DFT results

* Ga7P5As2 (space group R3m): DFT (LDA) volume of the conventional unit cell (hexagonal axes) 856.9 Å³, number of formula units Z 3